Simulation summary

compound	space group	case	method	remark	result
Al2 Rb2 S3 Se1	Pm, #6	-	N12-SX	doubtful: it includes the strain energy of another functional's geometry	excess enthalpy over a mechanical mixture of Ama2 RbAlS₂ and Ama2 RbAlSe₂ -1.963 meV/atom
olivine-type Mg₂SnS₄	-	point defect Al_Sn	r2SCAN with HSE06 band edges	-	ε(-/0) − E_v 0.76 eV; E_c − ε(-/0) 2.48 eV